Compound & Symmetry & System & Theory & Remark & Result \\
\hline
AlAs & - & substitutional C impurity at the As site paired with H in an interstitial position ($\mathrm{C_{As}}$–$\mathrm{H_{i}}$) & hybrid DFT (HSE06) & - & M$_{tot}$ (q = 0) 0 μB; M$_{tot}$ (q = -2) 0 μB \\
GaAs & - & substitutional S impurity at the As site paired with a substitutional S impurity at the As site (SAs–SAs) & hybrid DFT (HSE06) & the host may rearrange around S_As–S_As(0) & M$_{tot}$ (q = 0) 0 μB \\
Si & - & substitutional Ga impurity paired with a substitutional Ga impurity (GaSi–GaSi) & hybrid DFT (HSE06) & - & M$_{tot}$ (q = 0) 0 μB; M$_{tot}$ (q = -1) 1 μB; M$_{tot}$ (q = -2) 0 μB \\
hafnon (HfSiO$_4$) & - & substitutional P impurity at the Si site paired with antisite Si on the Hf sublattice (PSi–SiHf) & hybrid DFT (HSE06) & - & M$_{tot}$ (q = +1) 0 μB; M$_{tot}$ (q = 0) 1 μB \\
4H-SiC & P6$_3$mc, No. 186 & substitutional B impurity at the C site paired with a Si vacancy (BC–VSi) & hybrid DFT (HSE06) & B_C–v_Si(-1) can rearrange into a lower defect; B_C–v_Si can rearrange into a lower defect & M$_{tot}$ (q = -1) 2 μB \\
ordered Hf$_{0.5}$Zr$_{0.5}$O$_2$ & Pc, No. 7 & substitutional W impurity at the Hf site paired with a substitutional Y impurity at the Zr site (WHf–YZr), ordered arrangement of the alloy atoms & hybrid DFT (HSE06) & some electrons of W_Hf–Y_Zr(-5) may be the host's own & M$_{tot}$ (q = -5) 0 μB \\
alpha-quartz SiO2 & P3221 & Hf on Si's site next to interstitial Cu & hybrid DFT (HSE06) & - & M$_{tot}$ (q = +2) 1 μB; M$_{tot}$ (q = +1) 0 μB \\
2H-MoS$_2$ & P6$_3$/mmc, No. 194 & substitutional Cl impurity at the S site paired with a substitutional Re impurity at the Mo site (ClS–ReMo) & hybrid DFT (HSE06) & - & M$_{tot}$ (q = +2) 0 μB; M$_{tot}$ (q = +1) 1 μB; M$_{tot}$ (q = 0) 0 μB \\
monoclinic HfO$_2$ & - & substitutional F impurity at the O site paired with a substitutional Nb impurity at the Hf site (FO–NbHf) & hybrid DFT (HSE06) & some electrons of F_O–Nb_Hf(-3) may be the host's own & M$_{tot}$ (q = -3) 1 μB \\
ZnO & - & substitutional N impurity at the O site paired with a substitutional Si impurity at the Zn site (NO–SiZn) & hybrid DFT (HSE06) & - & M$_{tot}$ (q = +1) 0 μB \\
rutile TiO2 & P42/mnm & Nb on Ti's site next to a vacancy of O & hybrid DFT (HSE06) & sensitive to the host's soft mode; Nb_Ti–v_O(+3) may not be converged & M$_{tot}$ (q = +3) 0 μB \\
β-Ga$_2$O$_3$ & - & substitutional Ge impurity at the Ga site paired with a substitutional Si impurity at the Ga site (GeGa–SiGa) & hybrid DFT (HSE06) & - & M$_{tot}$ (q = +2) 0 μB \\
Ge & - & substitutional N impurity (NGe) & hybrid DFT (HSE06) & - & M$_{tot}$ (q = +1) 0 μB; M$_{tot}$ (q = 0) 1 μB; M$_{tot}$ (q = -1) 0 μB \\
Si2N2O & Cmc21 & N on O's site next to a vacancy of O & hybrid DFT (HSE06) & - & M$_{tot}$ (q = +2) 1 μB; M$_{tot}$ (q = +1) 0 μB; M$_{tot}$ (q = 0) 1 μB; M$_{tot}$ (q = -1) 0 μB; M$_{tot}$ (q = -2) 1 μB \\
Cu2O & Pn-3m & Mg on Cu's site next to a vacancy of O & hybrid DFT (HSE06) & Mg_Cu–v_O(0) has rearranged away from the named sites & M$_{tot}$ (q = 0) 1 μB \\
hexagonal La2O3 & P-3m1 & Hf on La's site next to interstitial O & hybrid DFT (HSE06) & - & M$_{tot}$ (q = +2) 1 μB; M$_{tot}$ (q = +1) 0 μB; M$_{tot}$ (q = -1) 0 μB \\